With DFT (PBEsol), we obtain for Rb2P2SO5 (Imm2) a volume of the unit cell (Z = 2) of 414.9 Å³.
With revPBE, we obtain for Heusler Ni2VSn (Fm-3m) a cell volume V (Z = 4) of 227.0 Å³.
With r2SCAN+rVV10, we obtain for disodium triselenide (Cmc21) a volume of the conventional unit cell of 482.2 Å³ and a number of formula units Z of 4.
Calculations on ordered Sc0.5In0.5N (P3m1) with AM05 yield a unit-cell volume (4 atoms) of 59.76 Å³.
With HSE06+D3, we obtain for C4H6N2O2Ge (Pmmn) a volume of the conventional unit cell of 343.4 Å³, a number of formula units Z of 2 and a volume per atom of 11.45 Å³.
With PET-OMat-S (machine-learned potential), we obtain for the W-Ru compound WRu (Imma) a unit cell volume of 123.0 Å³ and a number of atoms in the cell of 8.
Calculations on BaTl2W2O8 (barium thallium tungsten oxide) (R-3m) with SevenNet-0 (machine-learned potential) yield a unit-cell volume (hexagonal axes, Z = 3) of 770.8 Å³.
With r2SCAN+U, we obtain for Tl2Ni3F8 (C2/m) a volume of the unit cell (Z = 2) of 415.7 Å³.